{"formula": "Ca2Cu3Si(20-1) surface", "sg": "Cm", "case": "terminated by Ca over Si", "xc": "r2SCAN", "work function [eV]": 2.75}
{"formula": "Sc5AsTe5(001) surface", "sg": "C2/m", "case": "terminated by Te over Te and Sc", "xc": "r2SCAN+rVV10", "work function [eV]": 5.13}